First-principles data

formula	symmetry	theory	result
Co6MgAs2P2	Amm2	r2SCAN meta-GGA	energy above the convex hull 88 meV/atom; cohesive energy 4.20 eV atom⁻¹; DOS(EF) 0.43 per eV per atom; band-structure Sommerfeld coefficient γ_band 11.1 mJ/(mol K²); ρ 7.43 g/cm³
RhPtCu3	C2/m	r2SCAN meta-GGA	energy above the convex hull 76 meV/atom; cohesive energy 4.61 eV atom⁻¹; DOS(EF) 0.61 per eV per atom; band-structure Sommerfeld coefficient γ_band 7.25 mJ/(mol K²); ρ 12.6 g/cm³; SOC-corrected formation energy -0.050 eV atom⁻¹
Zn11RhLa	C2/m	r2SCAN meta-GGA	energy above the convex hull 43 meV/atom; cohesive energy 2.25 eV atom⁻¹; DOS(EF) 0.31 per eV per atom; band-structure Sommerfeld coefficient γ_band 9.5 mJ/(mol K²); ρ 7.80 g/cm³
CdAg2Ca5	I4/mcm	r2SCAN meta-GGA	energy above the convex hull 0.0 meV/atom; cohesive energy 2.44 eV atom⁻¹; DOS(EF) 0.67 per eV per atom; band-structure Sommerfeld coefficient γ_band 12.64 mJ/(mol K²); ρ 3.61 g/cm³
La2Pt6AlB	I4mm	r2SCAN meta-GGA	energy above the convex hull 42 meV/atom; cohesive energy 6.20 eV atom⁻¹; DOS(EF) 0.15 per eV per atom; band-structure Sommerfeld coefficient γ_band 3.5 mJ/(mol K²); ρ 13.57 g/cm³; SOC-corrected formation energy -0.985 eV atom⁻¹
CuCeH4	Ama2	r2SCAN meta-GGA	energy above the convex hull 0.0 meV/atom; cohesive energy 3.30 eV atom⁻¹; DOS(EF) 0.05 per eV per atom; band-structure Sommerfeld coefficient γ_band 0.66 mJ/(mol K²); ρ 5.89 g/cm³
Zn3Au4Ca2Ge	P-4m2	r2SCAN meta-GGA	energy above the convex hull 62 meV/atom; cohesive energy 3.12 eV atom⁻¹; DOS(EF) 0.37 per eV per atom; band-structure Sommerfeld coefficient γ_band 8.8 mJ/(mol K²); ρ 9.36 g/cm³; SOC-corrected formation energy -0.519 eV atom⁻¹
Nb3TaC2As2	P3m1	r2SCAN meta-GGA	energy above the convex hull 24 meV/atom; cohesive energy 6.76 eV atom⁻¹; DOS(EF) 0.33 per eV per atom; band-structure Sommerfeld coefficient γ_band 6.16 mJ/(mol K²); ρ 9.18 g/cm³; SOC-corrected formation energy -0.733 eV atom⁻¹
V3Ti2Cu15S20	P-42m	r2SCAN meta-GGA	energy above the convex hull 8 meV/atom; cohesive energy 4.25 eV atom⁻¹; DOS(EF) 0.42 per eV per atom; band-structure Sommerfeld coefficient γ_band 39.6 mJ/(mol K²); ρ 3.87 g/cm³
MgAg4Sb2	R-3m	r2SCAN meta-GGA	energy above the convex hull 87 meV/atom; cohesive energy 2.65 eV atom⁻¹; DOS(EF) 0.21 per eV per atom; band-structure Sommerfeld coefficient γ_band 3.50 mJ/(mol K²); ρ 7.90 g/cm³; SOC-corrected formation energy -0.035 eV atom⁻¹
Na3Cr2USe6	C2/m	r2SCAN meta-GGA	energy above the convex hull 17 meV/atom; cohesive energy 3.83 eV atom⁻¹; DOS(EF) 0.09 per eV per atom; band-structure Sommerfeld coefficient γ_band 2.4 mJ/(mol K²); ρ 5.37 g/cm³; SOC-corrected formation energy -1.256 eV atom⁻¹
MnAu3	I4/mmm	r2SCAN meta-GGA	energy above the convex hull 20 meV/atom; cohesive energy 3.59 eV atom⁻¹; DOS(EF) 0.26 per eV per atom; band-structure Sommerfeld coefficient γ_band 2.48 mJ/(mol K²); ρ 15.79 g/cm³; SOC-corrected formation energy -0.230 eV atom⁻¹
Sc6AuBi2	P-62m	r2SCAN meta-GGA	energy above the convex hull 29 meV/atom; cohesive energy 4.22 eV atom⁻¹; DOS(EF) 0.61 per eV per atom; band-structure Sommerfeld coefficient γ_band 13.05 mJ/(mol K²); ρ 6.83 g/cm³; SOC-corrected formation energy -0.644 eV atom⁻¹
IrRh9Mg2	P4/mmm	r2SCAN meta-GGA	energy above the convex hull 64 meV/atom; cohesive energy 5.10 eV atom⁻¹; DOS(EF) 1.02 per eV per atom; band-structure Sommerfeld coefficient γ_band 28.8 mJ/(mol K²); ρ 11.46 g/cm³; SOC-corrected formation energy -0.145 eV atom⁻¹
AlPt2Sr2	C2/c	r2SCAN meta-GGA	energy above the convex hull 0.0 meV/atom; cohesive energy 4.68 eV atom⁻¹; DOS(EF) 0.27 per eV per atom; band-structure Sommerfeld coefficient γ_band 3.15 mJ/(mol K²); ρ 8.28 g/cm³; SOC-corrected formation energy -0.941 eV atom⁻¹
ZrHf2As2	P4/mbm	r2SCAN meta-GGA	energy above the convex hull 74 meV/atom; cohesive energy 5.84 eV atom⁻¹; DOS(EF) 0.45 per eV per atom; band-structure Sommerfeld coefficient γ_band 5.35 mJ/(mol K²); ρ 10.48 g/cm³; SOC-corrected formation energy -1.008 eV atom⁻¹